{"formula": "MnFeRuGe", "sg": "F-43m", "xc": "DFT-r2SCAN", "volume [Å³/atom]": 12.8}